First-principles data

TaNbO5 (I4mm) by DFT-PBE => unit cell volume 265.9 Å³, number of atoms in the cell 14
Al2NP (R3m, #160) by r2SCAN+rVV10 => unit cell volume (hexagonal axes, Z = 3) 178.9 Å³
Li6O2(O2) (P2/m, #10) by DFT-r2SCAN => unit cell volume 332.4 Å³, number of formula units Z 4, volume per atom 8.310 Å³
TeAsCl (P3m1, #156) by rev-vdW-DF2 => unit cell volume (3 atoms) 80.25 Å³, volume per atom 26.75 Å³
ordered CdTe0.5S0.5 (R3m, #160) by r2SCAN+rVV10 => unit cell volume (hexagonal axes, 12 atoms) 354.8 Å³
Al2Ge (P-3m1, #164) by BEEF-vdW => unit cell volume 58.72 Å³, number of atoms in the cell 3, volume per atom 19.57 Å³
hexagonal La2O3 (P-3m1, #164) by DFT (LDA) => unit cell volume (Z = 1) 79.06 Å³
LiGeSi (R3m) by DFT-PBEsol => unit cell volume (hexagonal axes) 167.2 Å³, number of atoms in the cell 9
Rb2HfBr4I2 (C2/m, #12) by rSCAN => unit cell volume 684.2 Å³, number of formula units Z 2
Hf3AlC2 MAX phase (P6_3/mmc, #194) by DFT-r2SCAN => unit cell volume (Z = 2) 182.9 Å³, volume per atom 15.24 Å³
Cd2ZnS2Se (P3m1) by DFT (LDA) => unit cell volume (Z = 1) 137.6 Å³
AgSrLaTeO6 (F-43m, #216) by DFT-r2SCAN => unit cell volume (40 atoms) 569.1 Å³
Mg3Zr4Al (P4/mmm) by MACE-MPA-0 (machine-learned potential) => unit cell volume (8 atoms) 168.9 Å³
Na4PuMo4O16 (I4_1/a, #88) by DFT-r2SCAN => unit cell volume (Z = 4) 1495 Å³
Ga6AsP5 (C222, #21) by DFT-PBEsol => unit cell volume (Z = 2) 491.5 Å³
Zn7SeS5Te (Cm, #8) by Stillinger-Weber (force field) => unit cell volume (Z = 2) 606.8 Å³
WReS2Se2 (P-6m2, #187) by PBE+D3(BJ) => unit cell volume (6 atoms) 112.7 Å³
CdInSbSe (R3m, #160) by DFT-PBEsol => unit cell volume (hexagonal axes) 378.0 Å³, number of atoms in the cell 12
Sc2ZrN (Immm, #71) by BEEF-vdW => unit cell volume (8 atoms) 146.9 Å³
NaCaCdP (F-43m) by SCAN+rVV10 => unit cell volume 362.4 Å³, number of formula units Z 4, volume per atom 22.65 Å³
CsRbZnH4 (Cmcm, #63) by PET-OMat-S (machine-learned potential) => unit cell volume 511.1 Å³, number of formula units Z 4
Ti5B6 (Cmmm, #65) by DFT-PBEsol => unit cell volume 216.0 Å³, number of atoms in the cell 22
In2PAs (R-3m, #166) by DFT-PBEsol => unit cell volume (hexagonal axes) 256.1 Å³, number of formula units Z 3, volume per atom 21.34 Å³
BSi2N (Pmm2, #25) by DFT-PBE => unit cell volume 44.52 Å³, number of atoms in the cell 4